Calculated properties

C14H4S12 (P-1), -3% biaxial strain in the (001) plane by r2SCAN+D3(BJ) -> longest H bond length in the first coordination shell 1.084 Å, relative change in the (001) interplanar spacing 2.684 %